With r²SCAN with HSE06 band edges, we obtain for the V_Sb defect in Nb3Sb2Te5 (I-43m) a no. of unpaired electrons for defect charge +1 of 0.00, a no. of unpaired electrons for defect charge 0 of 1, a no. of unpaired electrons for defect charge -1 of 0.00 and a no. of unpaired electrons for defect charge -2 of 1. Calculations on RuCoBaP2 (I-4m2) with r²SCAN yield a Bader partial charge averaged over Ba sites of 1.32 e, a Bader partial charge averaged over Co sites of 0.16 e, a Bader partial charge averaged over Ru sites of -0.12 e and a Bader partial charge averaged over P sites of -0.68 e. With vdW-DF2, we obtain for Cd3Hg2S3Se2 (Imm2) (remark: doubtful: it includes the strain energy of another functional's geometry) a formation energy per atom of -0.6 eV/atom. With SevenNet-l3i5 (machine-learned potential), we obtain for NiLuSiN (P4/nmm) a Hill-averaged shear modulus GH of 34.79 GPa, a polycrystalline Young's modulus (Hill) of 97.19 GPa, a stiffness matrix element C11 of 170.9 GPa, a stiffness matrix element C12 of 132.8 GPa, a stiffness matrix element C13 of 137.4 GPa and a stiffness matrix element C33 of 306.2 GPa. Calculations on free carriers (electrons) in Cd4Te3Se (P-43m) with r²SCAN+SOC yield a 900 K Seebeck coefficient when doped to 1e+18 carriers per cubic centimeter of -340 μV K⁻¹ and a 900 K Seebeck coefficient when doped to 1e+19 carriers per cubic centimeter of -167 μV K⁻¹. Calculations on GaNiAg2F7 (Imma) with r²SCAN+U yield a magnetization M of 0.0 μB/atom. Calculations on chalcopyrite CuAlS2 (I-42d) with r²SCAN yield an energy above the convex hull of 0.0 meV per atom, a cohesive energy (E_coh) of 4.32 eV/atom and a mass density of 3.50 g/cm³. Experiment gives it a density of 3.47 g/cm³ (chalcopyrite). Calculations on MnTiBa2Se6 (P-3m1) with PBEsol (remark: not the ground state) yield a volume per atom of 24 A^3/atom. Calculations on NpTl3Sb2Te6 (C2/m) with r²SCAN+rVV10 yield an energy above the convex hull of 10 meV per atom, a cohesive energy (E_coh) of 3.21 eV/atom, a mass density of 7.50 g/cm³ and a formation enthalpy with spin-orbit coupling of -0.439 eV/atom. With PET-OMAD-S (machine-learned potential), we obtain for the (010) surface of Mg2ZnSi (Amm2) (11.7 Å film) a surface energy of 0.9 J m-2. Calculations on C6H5Ag2BrO5S (P21/c) with r²SCAN+rVV10 yield an electron band mass of 9.00 m_0. With r²SCAN+rVV10, we obtain for Nb2Se3Te (P-6m2) a frequency of the lowest Γ-point optical mode (negative values denote imaginary frequencies) of 12.70 cm-1.